Simulation summary

MoCrSi (space group Pnma), u: 6.5, double counting: fixed, bands: r2scan, kelvin: 600 | r2SCAN+DMFT at 600 K with U = 6.5 eV and a fixed double counting | relative DMFT spectral weight of the magnetic ions at the poorer gap edge (taken as 0 for no gap or a gap set by a wide band): 0.00 %